First-principles data

[LDA] L10 CrPt: total magnetic moment = 0.00 μB/formula unit
[r²SCAN+rVV10] Rb₂NaLiTe₂ (P4̄m2): total magnetic moment = 0.00 μB per formula unit
[r²SCAN] Mg₂RuBr₆ (P3̄1m): net magnetic moment = 0.00 μB/formula unit
[r²SCAN] Ba₄BiAuGa₆Se₁₀S₆ (Pm): net moment = 0.00 μB/formula unit